Simulation summary

full-Heusler Ni₂TiSn was studied in BEEF-vdW, where its total magnetic moment per atom equals 0.00 Bohr magnetons per atom.
Within r²SCAN, NdPdSn in Pnma is found to have an elastic constant C44 of 44.3 GPa, an elastic constant C55 of 38.4 GPa and an elastic constant C66 of 37.6 GPa.
Sc₂Mo₄In₃C₃ in C2/c was studied in r²SCAN, where its g(E_F) equals 0.51 per eV per atom.
lanthanum arsenate (LaAsO₄) in I4₁/amd (biaxially strained by -3% in the (001) plane, cell otherwise fixed) was studied in HSE, where its computed minimum vertical band gap equals 6.420 eV and its mean in-plane stress σ_∥ (positive = tensile) equals -9.041 GPa.